First-principles data

DFT-r2SCAN run on cubic CaLi6Br8 (#225) finished: static dielectric constant ε0 = 16